Pnma ZrGe(110) with a Fm-3m Al(110) overlayer, coincidence cell 3 was studied in r2SCAN+rVV10, where its work of separation equals 2.05 J/m², its shortest distance across the interface equals 2.56 Å and its contact potential difference V_CPD equals 0.367 eV.